FrAcS₂ (R3̄m, No. 166); HSE06 hybrid DFT; calculated band gap: 3.51 eV
Cd2ZnO3 (Cc), at 10 GPa; DFT (PBEsol); lowest optical phonon at the zone centre (negative if imaginary): 66.63 cm⁻¹